First-principles data

Sc$_{4}$HfPd$_{5}$ [P4/mmm] by r²SCAN → E$_{hull}$ 19 meV/atom, E$_{coh}$ 5.14 eV per atom, Fermi-level density of states 0.72 per eV per atom, γ$_{bare}$ 17.0 mJ/(mol K²), mass per unit volume 8.21 g/cm³, heat of formation with spin-orbit effects included -0.843 eV per atom
RuIr$_{6}$Zn [P4/mmm] by r²SCAN → E$_{hull}$ 35 meV/atom, E$_{coh}$ 6.37 eV per atom, Fermi-level density of states 0.73 per eV per atom, γ$_{bare}$ 13.68 mJ/(mol K²), mass per unit volume 19.51 g/cm³, heat of formation with spin-orbit effects included -0.057 eV per atom